Computed values

AgCaTe2 [P1] | DFT-r2SCAN | conventional cell volume (Z = 20): 2367 Å³
Mg2Nb [Fddd] | DFT-PBEsol | conventional cell volume: 1019 Å³ | number of atoms in the cell: 48 | volume per atom: 21.22 Å³
Na2BeSnS4 [I-4] | DFT-r2SCAN | conventional cell volume: 359.8 Å³ | number of formula units Z: 2 | volume per atom: 22.49 Å³
Al2B4N3As3 [Amm2] | DFT (LDA) | conventional cell volume: 341.1 Å³ | number of formula units Z: 2